First-principles data

| Formula | Space group | System | Method | Remark | Result | lab value |
|---|---|---|---|---|---|---|
| Pd2PtIn | P4/mmm | - | r²SCAN | - | energy above the hull (EAH) 14 meV atom⁻¹; cohesive energy 4.54 eV per atom; DOS at E_F 0.68 per eV per atom; band-structure Sommerfeld coefficient γ_band 6.44 mJ/(mol K²); mass per unit volume 13.53 g/cm³; energy of formation including the spin-orbit interaction -0.453 eV per atom | - |
| Cr(PO4)(OH) | P-1 | - | r²SCAN+U | - | energy above the hull (EAH) 36 meV atom⁻¹; DOS at E_F 0.06 per eV per atom; band-structure Sommerfeld coefficient γ_band 1.12 mJ/(mol K²); mass per unit volume 3.33 g/cm³ | - |
| NaCl-type YP | - | - | r²SCAN | - | energy above the hull (EAH) 0.0 meV atom⁻¹; cohesive energy 5.62 eV per atom; DOS at E_F 0.07 per eV per atom; band-structure Sommerfeld coefficient γ_band 0.34 mJ/(mol K²); mass per unit volume 4.34 g/cm³ | cohesive energy 1051 kJ/mol (heats of formation), density 4.32 g/cm³ (X-ray) |
| BaMgSn2Se6 | I4/mcm | - | PET-MAD, harmonic, at constant volume, on a structure that the potential relaxed and DFT didn't | - | MLIP harmonic C_V(298 K) 237 J/(mol K) | - |
| Y3CuSnS7 | P6_3 | - | r²SCAN | - | heat capacity C_v at 50 K 77 J/(mol K); heat capacity C_v at 100 K 166 J/(mol K); heat capacity C_v at 200 K 247 J/(mol K); heat capacity C_v at 298 K 274 J/(mol K); heat capacity C_v at 600 K 293 J/(mol K); heat capacity C_v at 1000 K 296 J/(mol K) | - |
| K2Cr3As3 | Amm2 | - | r²SCAN | - | energy above the hull (EAH) 0.0 meV atom⁻¹; cohesive energy 3.05 eV per atom; DOS at E_F 0.21 per eV per atom; band-structure Sommerfeld coefficient γ_band 4.00 mJ/(mol K²); mass per unit volume 3.97 g/cm³ | - |
| VPd3Cu2 | P4/mmm | - | r²SCAN | - | energy above the hull (EAH) 30 meV atom⁻¹; cohesive energy 4.31 eV per atom; DOS at E_F 0.65 per eV per atom; band-structure Sommerfeld coefficient γ_band 9.24 mJ/(mol K²); mass per unit volume 10.08 g/cm³ | - |
| Nb3AlC2 | P63/mmc | element: Al | r²SCAN, harmonic | - | upper edge divided by lower edge of the lowest-frequency gap in the r2SCAN phonon spectrum (set to 1 without a gap) 1.09; phonon zero-point energy computed with the r2SCAN functional 64.7 meV atom⁻¹; vibrational contribution to the entropy at 298 K using the r²SCAN functional 115.2 J/(mol K); mean vibration frequency of aluminum atoms with the r²SCAN meta-GGA 243 cm⁻¹; r²SCAN average force constant of aluminum 103 N/m; square root of the one-axis MSD of aluminum atoms at 0 K calculated with the r²SCAN functional 0.0534 Å | - |
| Pu2OCl3 | C2/m | - | r²SCAN | - | energy above the hull (EAH) 7 meV atom⁻¹; cohesive energy 4.91 eV per atom; DOS at E_F 0.74 per eV per atom; band-structure Sommerfeld coefficient γ_band 10.44 mJ/(mol K²); mass per unit volume 6.90 g/cm³; energy of formation including the spin-orbit interaction -2.657 eV per atom | - |
| TiPd4 | I4/m | (110) facet, 4.4 Å thick film | PBEsol+DMFT | - | linear specific heat coefficient γ 17.525 mJ/(mol K²) | - |
| Bi5Ir2O12 | C2/m | - | r²SCAN+DMFT at 600 K | - | magnetic-ion share of the DMFT DOS at the gap edge where that share is smaller (0 if gapless or if a wide band sets the gap) 0.00 %; electronic heat capacity coefficient by DMFT 12.9 mJ/(mol K²) | - |
| PdAs2O6 | P-31m | - | r²SCAN | - | phonon entropy S_ph(50 K) 6.3 J/(mol K); phonon entropy S_ph(100 K) 27.9 J/(mol K); phonon entropy S_ph(200 K) 83.7 J/(mol K); phonon entropy S_ph(298 K) 137.7 J/(mol K); phonon entropy S_ph(600 K) 264.6 J/(mol K); phonon entropy S_ph(1000 K) 371.7 J/(mol K) | - |
| Mn3Si2Te6 | P-31c | - | r²SCAN+rVV10 | - | phonon entropy S_ph(50 K) 73 J/(mol K); phonon entropy S_ph(100 K) 184 J/(mol K); phonon entropy S_ph(200 K) 338 J/(mol K); phonon entropy S_ph(298 K) 438 J/(mol K); phonon entropy S_ph(600 K) 624 J/(mol K); phonon entropy S_ph(1000 K) 762 J/(mol K) | - |
| Y3MgFe8 | R3m | - | r²SCAN | - | energy above the hull (EAH) 89 meV atom⁻¹; cohesive energy 4.23 eV per atom; DOS at E_F 0.64 per eV per atom; band-structure Sommerfeld coefficient γ_band 18.1 mJ/(mol K²); mass per unit volume 6.31 g/cm³ | - |
| Ba3Zn2In3 | C2/m | - | r²SCAN | - | energy above the hull (EAH) 67 meV atom⁻¹; cohesive energy 2.46 eV per atom; DOS at E_F 0.51 per eV per atom; band-structure Sommerfeld coefficient γ_band 9.68 mJ/(mol K²); mass per unit volume 5.52 g/cm³ | - |
| Ga2Te2Se | Cc | - | r²SCAN+rVV10 | - | heat capacity C_v at 50 K 52.5 J/(mol K); heat capacity C_v at 100 K 89.5 J/(mol K); heat capacity C_v at 200 K 113.0 J/(mol K); heat capacity C_v at 298 K 119.0 J/(mol K); heat capacity C_v at 600 K 123.5 J/(mol K); heat capacity C_v at 1000 K 124.0 J/(mol K) | - |
| Y3CoSn3 | C2/m | - | r²SCAN | - | energy above the hull (EAH) 56 meV atom⁻¹; cohesive energy 4.51 eV per atom; DOS at E_F 0.56 per eV per atom; band-structure Sommerfeld coefficient γ_band 9.24 mJ/(mol K²); mass per unit volume 6.54 g/cm³; energy of formation including the spin-orbit interaction -0.677 eV per atom | - |
| LaMg2AsS5 | P-1 | - | PET-MAD, harmonic, on a structure that the potential relaxed and DFT didn't | - | first phononic band gap edge ratio from a machine-learned interatomic potential (upper/lower, 1 when there is no gap) 1; vibrational zero-point energy calculated with a machine learning force field 36.2 meV atom⁻¹; MLIP vibrational entropy S_vib at 298 K 274.5 J/(mol K) | - |
| NiPt7Sn8 | P-3m1 | - | PBEsol+DMFT | - | linear specific heat coefficient γ 13.31 mJ/(mol K²) | - |
| MoAu5P4 | P-1 | - | PET-MAD, harmonic, on a structure that the potential relaxed and DFT didn't | - | first phononic band gap edge ratio from a machine-learned interatomic potential (upper/lower, 1 when there is no gap) 1.03; vibrational zero-point energy calculated with a machine learning force field 35.8 meV atom⁻¹; MLIP vibrational entropy S_vib at 298 K 359 J/(mol K) | - |
| La2AgZn3Ga4 | P-4m2 | - | r²SCAN | - | energy above the hull (EAH) 28 meV atom⁻¹; cohesive energy 3.19 eV per atom; DOS at E_F 0.34 per eV per atom; band-structure Sommerfeld coefficient γ_band 8.0 mJ/(mol K²); mass per unit volume 7.18 g/cm³ | - |
| VMoMnGe | F-43m | - | PBEsol+DMFT | not the ground state | linear specific heat coefficient γ 21.072 mJ/(mol K²) | - |
| Pt5Ge | P-1 | - | r²SCAN | - | energy above the hull (EAH) 75 meV atom⁻¹; cohesive energy 5.52 eV per atom; DOS at E_F 0.78 per eV per atom; band-structure Sommerfeld coefficient γ_band 10.98 mJ/(mol K²); mass per unit volume 18.82 g/cm³; energy of formation including the spin-orbit interaction -0.112 eV per atom | - |
| Ti5O2 | C2/c | - | PBEsol+DMFT | - | linear specific heat coefficient γ 9.058 mJ/(mol K²) | - |
| LaScPt | P4/nmm | - | r²SCAN | - | energy above the hull (EAH) 0.0 meV atom⁻¹; cohesive energy 5.53 eV per atom; DOS at E_F 1.07 per eV per atom; band-structure Sommerfeld coefficient γ_band 7.59 mJ/(mol K²); mass per unit volume 8.42 g/cm³; energy of formation including the spin-orbit interaction -0.989 eV per atom | - |
| TiVAl | C2/m | - | r²SCAN | - | energy above the hull (EAH) 44 meV atom⁻¹; cohesive energy 4.61 eV per atom; DOS at E_F 0.50 per eV per atom; band-structure Sommerfeld coefficient γ_band 3.51 mJ/(mol K²); mass per unit volume 4.44 g/cm³ | - |
| Ta2Pd9Ag | P4/mmm | - | r²SCAN | - | energy above the hull (EAH) 0.0 meV atom⁻¹; cohesive energy 5.03 eV per atom; DOS at E_F 0.21 per eV per atom; band-structure Sommerfeld coefficient γ_band 5.9 mJ/(mol K²); mass per unit volume 12.9 g/cm³; energy of formation including the spin-orbit interaction -0.389 eV per atom | - |
| Ni4Pd2Pt3 | C2/m | - | r²SCAN | - | energy above the hull (EAH) 59 meV atom⁻¹; cohesive energy 4.91 eV per atom; DOS at E_F 1.12 per eV per atom; band-structure Sommerfeld coefficient γ_band 23.67 mJ/(mol K²); mass per unit volume 14.25 g/cm³; energy of formation including the spin-orbit interaction -0.034 eV per atom | - |
| Co3Zn | P4/mmm | (110) facet, 7.1 Å thick film | PBEsol+DMFT | - | linear specific heat coefficient γ 79.04 mJ/(mol K²) | - |
| TaV2C2 | Immm | - | PBEsol+DMFT | - | linear specific heat coefficient γ 6.560 mJ/(mol K²) | - |
| AgInSn | Cm | - | r²SCAN | - | energy above the hull (EAH) 89 meV atom⁻¹; cohesive energy 2.79 eV per atom; DOS at E_F 0.29 per eV per atom; band-structure Sommerfeld coefficient γ_band 2.04 mJ/(mol K²); mass per unit volume 7.84 g/cm³; energy of formation including the spin-orbit interaction 0.049 eV per atom | - |
| Ti2CuGa | P4/mmm | - | r²SCAN+DMFT at 600 K with a fixed double counting | - | magnetic-ion share of the DMFT DOS at the gap edge where that share is smaller (0 if gapless or if a wide band sets the gap) 0.00 %; electronic heat capacity coefficient by DMFT 16 mJ/(mol K²) | - |